Calculated properties

With r²SCAN, we obtain for CaZnGe2N4 (space group I-4) (at 300 K) a grain-interior phonon thermal conductivity parallel to a at 100 nm grain size of 7.2 W/m·K, a b-axis lattice thermal conductivity of a single 100 nm grain of 7.2 W/m·K and a lattice thermal conductivity κL of an individual 100 nm crystallite along the c axis of 6.2 W/m·K.
With r²SCAN, we obtain for La5AgZn4 (space group P4/mmm) a magnetic moment of 0.02 μB per atom.
With r²SCAN, we obtain for CsAlSiO4 (space group Pna21) a low-frequency dielectric constant of 6.8.
With r2SCAN and r2SCAN+rVV10, we obtain for Cd2SnSiAs4 (space group I-4, No. 82) a highest infrared-active longitudinal optical mode frequency of 385 cm-1.
Calculations on Mg3AgCu2 (space group P4/mmm, No. 123) with GGA-PBEsol yield a lowest zone-center optical phonon frequency (negative if imaginary) of 90.88 cm-1, a 300 K lattice-scattering resistivity in the basal plane of 4.175 μΩ cm, a 300 K lattice-scattering resistivity along c of 4.559 μΩ cm, a λep of 0.251 and an electronic MFP λe (T = 300 K) of 21.84 nm.
Calculations on Cu2InTe3 (space group Cc) with r2SCAN+rVV10 yield a nearest-neighbour bond length d(Cu–Te) of 2.54 angstrom and a nearest-neighbour bond length d(In–Te) of 2.79 angstrom.
With r²SCAN, we obtain for Mg2SbAs3 (space group Cmc21) a modulus of rigidity (Hill average) of 20.10 GPa, a Hill-averaged Young's modulus of 53.16 GPa, a Poisson's ratio from the Hill-averaged bulk and shear moduli of 0.322, a longitudinal acoustic velocity (polycrystalline average) of 4.396 km s⁻¹ and a polycrystalline transverse sound velocity of 2.252 km s⁻¹.
With GGA-PBEsol, we obtain for In3Al2N3P2 (space group R3m, No. 160) a lowest zone-center optical phonon frequency (negative if imaginary) of 34.96 cm-1.
With HSE, we obtain for cesium tetrafluoromanganate(II) (space group I4/mmm, No. 139) a calculated energy gap of 5.19 eV.
With r²SCAN, we obtain for La8Rh3Au3N (space group R-3m, No. 166) a shear modulus of 19.6 GPa, a Young's modulus E of 53.0 GPa, a Poisson's ratio ν of 0.35, a ρ_calc of 7.85 g cm⁻³, a bulk modulus B of 60.2 GPa and an AU of 0.30.
With r²SCAN, we obtain for Sc4RhIr2Ga (space group R-3m) a ħω_p (intraband, unscreened) of 4.28 eV, a lowest principal unscreened plasma frequency of 3.98 eV, a lowest plasmon excitation energy of 13.60 eV, a localised surface plasmon Q factor (−ε1/ε2) for 633 nm light of 0.41, a solar absorptivity of the opaque material of 41 % and a daylight transmittance of a 10 nm film of 44 %.
With r²SCAN, we obtain for quaternary Heusler TiFeCoSn a real permittivity ε′ at 633 nm of 12 and an imaginary part of the relative permittivity at 633 nm of 18.
With r²SCAN, we obtain for Ta2P5 (space group Pnma) a ρλ along the worst axis of 30.0 ×10⁻¹⁶ Ω m².
Calculations on Ca migration by the vacancy mechanism in Ca6Al7O16 (space group I-43d) (path: the easiest) with r2SCAN on a learned potential's paths yield an activation barrier for hopping of 1.64 eV.
Calculations on Ti3NbO8 (space group C2/m, No. 12) with r2SCAN+U shifted to the HSE06 gap yield a long-wavelength index of refraction of 2.59, a high-frequency dielectric constant ε∞ of 6.71, an index of refraction n for 589 nm light of 2.69, an optical anisotropy Δn in the long-wavelength limit of 0.447, a Δn at 589 nm of 0.490 and an energy at which direct absorption first reaches 1 per micrometre of 1.26 eV.
With r²SCAN, we obtain for CuZnGa (space group Pnma, No. 62) a spectral width of the hyperbolic regime of 0.00 eV and an avg. Im ε_inter for λ from 800 to 2500 nm of 36.
With GGA-PBEsol, we obtain for NaNbO2 (space group R3m, No. 160) a bulk modulus of 156 GPa.
With r²SCAN, we obtain for Zr4CO3 (space group Pm-3m) (remark: doubtful: the cell and its end members may not have kept one structure) an energy relative to the composition-weighted average of ZrC and ZrO in their Fm-3m forms of -97.56 meV/atom.
Calculations on Be on Al's site next to Hf on Al's site in wurtzite AlN (space group P63mc) with PBE0 yield a (+/0) thermodynamic transition level above the valence band edge of 0.83 eV and a (0/-) thermodynamic transition level above the valence band edge of 5.76 eV.
With r2SCAN+U and HSE06, we obtain for Sr2WMoO6 (space group P2_1/c, No. 14) a ν of the strongest IR band of 604 cm-1, an intensity of the strongest infrared line of 2532 km/mol, a sum of IR intensities of 11907 km/mol and a highest infrared-active longitudinal optical mode frequency of 739 cm-1.
With r²SCAN, we obtain for TaNb2W3Mo6 (space group Immm, No. 71) a ħω_p (intraband, unscreened) of 7.23 eV, a lowest principal unscreened plasma frequency of 7.14 eV, a lowest plasmon excitation energy of 11.39 eV, a localised surface plasmon Q factor (−ε1/ε2) for 633 nm light of 0.14, a solar absorptivity of the opaque material of 35 % and a daylight transmittance of a 10 nm film of 20 %.
Calculations on the hydrogen interstitial (H_{i}) in zirconium tetrafluoride (space group P2_1/c, No. 14) with r2SCAN with HSE06 band edges yield a (+/0) thermodynamic transition level above the valence band edge of 6.39 eV, a (+/0) thermodynamic transition level below the conduction band edge of 1.46 eV, a (0/-) thermodynamic transition level above the valence band edge of 6.53 eV and a (0/-) thermodynamic transition level below the conduction band edge of 1.32 eV.
Calculations on Ti3Cu4Si2 (space group P-62m, No. 189) (lattice fixed to that of Ti3Cu4Ge2) with HSE12s yield a calculated energy gap of 0.00 eV.
With r²SCAN, we obtain for WMoNi4 (space group Pmmm) a real permittivity ε′ at 633 nm of 5.4 and an imaginary part of the relative permittivity at 633 nm of 31.